Formula	Space group	Theory	Unit cell volume [Å³]	Number of formula units Z	Volume per atom [Å³]
Y4SeSTe4	Imm2	PET-OMat-S (machine-learned potential)	703.0	2	35.15